Calculated properties

NiCo₆Ti in Fm3̄m, #225 / r²SCAN / formation energy per atom: -0.02 eV/atom
InRhNiHf in F4̄3m, #216 / rSCAN (remark: doubtful: it includes the strain energy of another functional's geometry) / formation energy per atom: -0.61 eV/atom
PdVTi₂N in P4/mmm, #123 / r²SCAN / formation energy per atom: -1.03 eV/atom
Ca2PtAu3 in R-3m / PBEsol / formation energy per atom: -0.71 eV/atom
Al₂Au₂MgSr in P3̄m1, #164 / r²SCAN / formation energy per atom: -0.64 eV/atom
Ti₃MnPb₄O₁₂ in I4mm, #107 / r²SCAN / formation energy per atom: -2.32 eV/atom
IrSc₂YO₈ in Cmmm, #65 / r²SCAN / formation energy per atom: -2.56 eV/atom
IrNiHfSc in F4̄3m, #216 / r²SCAN / formation energy per atom: -0.79 eV/atom